WCrIr6 (P4/mmm) by r2SCAN meta-GGA -> D(EF) with spin-orbit interaction 0.57 per eV per atom, cohesive energy including spin-orbit coupling 6.48 eV atom⁻¹
Ca4SbAs2 (I-42d) by r²SCAN+rVV10 -> D(EF) with spin-orbit interaction 0.66 per eV per atom
Sr3PdAu3 (C2/m) by r2SCAN meta-GGA -> D(EF) with spin-orbit interaction 0.40 per eV per atom
AuZn (P213) by r2SCAN meta-GGA -> D(EF) with spin-orbit interaction 0.27 per eV per atom
RbLi2Au2Sb2 (R-3m) by r²SCAN+rVV10 -> D(EF) with spin-orbit interaction 0.16 per eV per atom
SnSbTe3 (P21/m) by r²SCAN+rVV10 -> D(EF) with spin-orbit interaction 0.48 per eV per atom
MgPtZn2 (I4/mmm) by r2SCAN meta-GGA -> D(EF) with spin-orbit interaction 0.21 per eV per atom, cohesive energy including spin-orbit coupling 2.98 eV atom⁻¹
Hg5TeSe4 (P3m1) by r²SCAN+rVV10 -> D(EF) with spin-orbit interaction 0.02 per eV per atom
La2Au5Al3 (Ibam) by r2SCAN meta-GGA -> D(EF) with spin-orbit interaction 0.55 per eV per atom
FeSbTe (Pmn21) by r2SCAN meta-GGA -> D(EF) with spin-orbit interaction 0.14 per eV per atom
DyCuSn (P63/mmc) by r2SCAN meta-GGA -> D(EF) with spin-orbit interaction 0.28 per eV per atom
V4AuSiC2 (P-6m2) by r2SCAN meta-GGA -> D(EF) with spin-orbit interaction 0.59 per eV per atom
Ba2AsTe5 (Cm) by r²SCAN+rVV10 -> D(EF) with spin-orbit interaction 0.28 per eV per atom
RhIrPt2 (R3m) by r2SCAN meta-GGA -> D(EF) with spin-orbit interaction 1.40 per eV per atom, cohesive energy including spin-orbit coupling 5.48 eV atom⁻¹
HfZn2Ga5 (C2/m) by r2SCAN meta-GGA -> D(EF) with spin-orbit interaction 0.30 per eV per atom
LaAgBiSb (P4/nmm) by r²SCAN+rVV10 -> D(EF) with spin-orbit interaction 0.19 per eV per atom
Ti2W2C3 (C2/m) by r2SCAN meta-GGA -> D(EF) with spin-orbit interaction 0.33 per eV per atom, cohesive energy including spin-orbit coupling 7.33 eV atom⁻¹
Ca2Au8Zn3Ga (C222) by r2SCAN meta-GGA -> D(EF) with spin-orbit interaction 0.34 per eV per atom
La2IrPt3As4 (P-4m2) by r2SCAN meta-GGA -> D(EF) with spin-orbit interaction 0.31 per eV per atom
Zr3Co2Au3 (P-62m) by r2SCAN meta-GGA -> D(EF) with spin-orbit interaction 0.54 per eV per atom
Y2CuSb (Amm2) by r2SCAN meta-GGA -> D(EF) with spin-orbit interaction 0.47 per eV per atom
La2Ir4PdGe3 (P-4m2) by r2SCAN meta-GGA -> D(EF) with spin-orbit interaction 0.48 per eV per atom
MnAu5 (P-62m) by r2SCAN meta-GGA -> D(EF) with spin-orbit interaction 0.32 per eV per atom
Mg17Al11Sn (Cm) by r2SCAN meta-GGA -> D(EF) with spin-orbit interaction 0.31 per eV per atom